Simulation summary

According to dielectric-dependent PBE0, PScO4 on GaN (remark: a learned potential made the glass) has a theoretical insulator bandgap Eg of 8.209 eV.

At the dielectric-dependent PBE0 level, Nd0.6Ga0.4O0.91N0.39 on InP (remark: a learned potential made the glass; this method failed its lab check; 4f levels left out) shows a theoretical insulator bandgap Eg of 3.566 eV.

At the dielectric-dependent PBE0 level, amorphous La0.9Al0.1O1.5 on 4H-SiC (remark: a learned potential made the glass) shows a theoretical insulator bandgap Eg of 5.28 eV.